First-principles data

According to PBEsol, AgHg2InSe4 [Cm, No. 8] has a volume of the conventional unit cell (Z = 2) of 447.8 Å³ and a volume per atom of 27.99 Å³.